Task: estimate the r2SCAN result for NaO4TaTl2 (Cm).
Answer: cell volume (16 atoms) 303.8 Å³ and volume per atom 18.99 Å³

Q: What does r2SCAN give for zinc-blende manganese monotelluride?
A: The cell volume is 251.3 Å³, the number of formula units Z is 4 and the volume per atom is 31.41 Å³.

Task: estimate the PET-MAD-S 1.6 (machine-learned potential) result for Bi2O3 (bismuth trioxide) (P-3m1).
Answer: cell volume (Z = 1) 76.61 Å³

Q: What does PBEsol give for Ga3MgMn4 (R-3m)?
A: The cell volume (hexagonal axes, 24 atoms) is 313.3 Å³.

Task: estimate the PBE result for Co3Tc (Pm-3m).
Answer: cell volume (Z = 1) 45.38 Å³

Q: What does r²SCAN+U give for NdMn3V4O12 (R-3)?
A: The cell volume (hexagonal axes, Z = 3) is 624.0 Å³ and the volume per atom is 10.40 Å³.

Task: estimate the r2SCAN result for OsRuSb4 (P2/m).
Answer: cell volume 129.5 Å³ and number of formula units Z 1

Q: What does PBEsol give for FrS2Y (P63/mmc)?
A: The cell volume is 228.9 Å³ and the number of formula units Z is 2.

Q: What does r2SCAN give for O6SbSrV (Cm)?
A: The cell volume is 250.4 Å³ and the number of atoms in the cell is 18.

Q: What does HSE06 give for Ca3Al2Sn2SiO12 (I41/acd)?
A: The cell volume (Z = 8) is 1893 Å³.

Q: What does LDA give for RbLiHgF6 (P312)?
A: The cell volume (Z = 1) is 142.6 Å³.

Q: What does r²SCAN+rVV10 give for Ag3SbS3 (silver orthothioantimonite) (R3)?
A: The cell volume (hexagonal axes) is 496.2 Å³, the number of atoms in the cell is 21 and the volume per atom is 23.63 Å³.

Task: estimate the optB88-vdW result for AlPdTe4 (C2/m).
Answer: cell volume 318.5 Å³ and number of formula units Z 2

Task: estimate the BLYP result for CoGe3La (I4mm).
Answer: cell volume 202.4 Å³ and number of formula units Z 2

Q: What does r2SCAN give for La2NiAl4Ge2 (I4/mmm)?
A: The cell volume is 363.0 Å³ and the number of atoms in the cell is 18.

Q: What does LDA give for CdZnSe2 (P-3m1)?
A: The cell volume is 191.1 Å³, the number of formula units Z is 2 and the volume per atom is 23.89 Å³.

Q: What does PET-OMAD-S (machine-learned potential) give for C2GeTi3 MAX phase?
A: The cell volume is 144.0 Å³ and the number of atoms in the cell is 12.

Q: What does PBEsol give for Ag2NiS4Sn (I-4)?
A: The cell volume (Z = 2) is 338.5 Å³.

Q: What does r2SCAN give for H2LiRh (P4/mmm)?
A: The cell volume (4 atoms) is 33.08 Å³ and the volume per atom is 8.270 Å³.

Q: What does LDA give for BiIn4 (P-3m1)?
A: The cell volume (Z = 1) is 131.5 Å³.

Task: estimate the PBEsol result for CaC2-type barium dicarbide.
Answer: cell volume (Z = 2) 134.1 Å³ and volume per atom 22.35 Å³

Q: What does rev-vdW-DF2 give for ReS2Se2Ta (P3m1)?
A: The cell volume is 118.3 Å³ and the number of atoms in the cell is 6.

Q: What does PBEsol give for O7Sb2Zn2 (C2/m)?
A: The cell volume (22 atoms) is 316.8 Å³.

Q: What does LDA give for zinc-blende CdS (F-43m)?
A: The cell volume (Z = 4) is 192.1 Å³.